Computed values

ZnRu$_4$Mo$_3$ (R-3m, #166)
functional: GGA-PBEsol
conventional cell volume (hexagonal axes, Z = 3): 339.4 Å³
volume per atom: 14.14 Å³

AlHf$_4$C$_3$ (P6$_3$/mmc, #194)
functional: r²SCAN
conventional cell volume: 233.1 Å³
number of formula units Z: 2

ScRbO$_2$ (P6$_3$/mmc, #194)
functional: r²SCAN
conventional cell volume (Z = 2): 117.0 Å³

Pd6HgAl (Fm-3m)
functional: r²SCAN
conventional cell volume (32 atoms): 491.8 Å³

Si$_8$GeCSn$_6$ (Cm, #8)
functional: AM05
conventional cell volume: 767.9 Å³
number of formula units Z: 2

Pb3SeTe2 (P-3m1)
functional: PET-OMAD-S (machine-learned potential)
conventional cell volume: 190.3 Å³
number of atoms in the cell: 6
volume per atom: 31.72 Å³

PbGe$_2$SiO$_8$ (P2, #3)
functional: GGA-PBEsol
conventional cell volume (Z = 1): 121.2 Å³

GaRu$_2$Sc$_3$ (P4/mmm, #123)
functional: optB88-vdW
conventional cell volume: 103.2 Å³
number of atoms in the cell: 6

Ga$_2$Rh$_2$La (P4/nmm, #129)
functional: GGA-PBEsol
conventional cell volume: 184.0 Å³
number of atoms in the cell: 10

Cu$_3$BaPSe$_5$ (P-1, #2)
functional: r²SCAN
conventional cell volume: 483.6 Å³
number of formula units Z: 2
volume per atom: 24.18 Å³

NiRuVSi$_3$ (Pmm2, #25)
functional: GGA-PBEsol
conventional cell volume (6 atoms): 84.24 Å³

Ga$_4$In$_3$P$_2$As$_5$ (Cm, #8)
functional: MACE-MPA-0 (machine-learned potential)
conventional cell volume: 710.1 Å³
number of atoms in the cell: 28

NaAu3Se2 (P-3m1)
functional: r²SCAN
conventional cell volume (Z = 1): 161.0 Å³

PtPd$_2$Li$_2$SN$_8$ (C2/m, #12)
functional: PET-MAD-S 1.6 (machine-learned potential)
conventional cell volume (28 atoms): 297.3 Å³

SnCuO2 (P4mm)
functional: LDA
remark: doubtful: it relaxed to a cell whose proportions differ from the given one's by over 8%
conventional cell volume (4 atoms): 54.00 Å³
volume per atom: 13.50 Å³

Si$_3$C$_2$Ge (C222$_1$, #20)
functional: GGA-PBE
conventional cell volume: 326.6 Å³
number of formula units Z: 4

TiHf$_3$N$_4$ (R-3m, #166)
functional: GGA-PBE
conventional cell volume (hexagonal axes, 24 atoms): 268.5 Å³

CuAuCs$_4$As$_2$ (C2/m, #12)
functional: GGA-PBEsol
conventional cell volume (Z = 2): 543.1 Å³

KAl6O2N5 (P-4m2)
functional: r²SCAN+rVV10
conventional cell volume: 155.4 Å³
number of atoms in the cell: 14
volume per atom: 11.10 Å³

HfTa3CN3 (Pm-3m)
functional: PET-OMAD-S (machine-learned potential)
conventional cell volume: 86.11 Å³
number of atoms in the cell: 8

Sr2MgSe3 (Immm)
functional: GGA-PBEsol
conventional cell volume: 320.8 Å³
number of formula units Z: 2

Sn$_2$BiKO$_6$ (R3, #146)
functional: GGA-PBEsol
conventional cell volume (hexagonal axes, Z = 3): 407.0 Å³

PbCuSb (P2$_1$3, #198)
functional: HSE
conventional cell volume (Z = 4): 291.7 Å³

YRu3Si2 (P6/mmm)
functional: GGA-PBEsol
conventional cell volume: 94.33 Å³
number of atoms in the cell: 6

Ga$_3$AgCu$_4$Ca$_2$ (P-4m2, #115)
functional: r²SCAN
conventional cell volume (Z = 1): 178.4 Å³
volume per atom: 17.84 Å³

Na2LiCu3N2 (C2/m)
functional: r²SCAN
conventional cell volume: 233.9 Å³
number of formula units Z: 2

PdIrYLa (F-43m, #216)
functional: GGA-PBEsol
conventional cell volume (Z = 4): 343.0 Å³

In2GeO2 (C2/c)
functional: GGA-PBEsol
conventional cell volume (20 atoms): 377.1 Å³

Al$_2$IrGd (Cmcm, #63)
functional: r²SCAN
conventional cell volume: 308.5 Å³
number of formula units Z: 4

Ag4TiTe3S (Cm)
functional: HSE
conventional cell volume: 504.3 Å³
number of atoms in the cell: 18

KFe2S2 (I4/mmm)
functional: LDA
conventional cell volume: 158.2 Å³
number of atoms in the cell: 10

tristrontium diarsenide (Sr$_3$As$_2$) (P-3m1, #164)
functional: r²SCAN
remark: doubtful: it relaxed to a cell whose proportions differ from the given one's by over 8%
conventional cell volume: 168.0 Å³
number of atoms in the cell: 5